Calculated properties

* MnNi₂Al₅ (#139): DFT-r2SCAN (remark: metallic, and in good metals electrons carry most of the heat) Pugh ratio (K/G) 1.63, longitudinal sound velocity v_L 6.94 km/s, transverse sound velocity 4.03 km/s, mean sound velocity v_m 4.48 km/s, Debye temperature (Θ_D) 564 K, κ_min 1.5 W/(m K)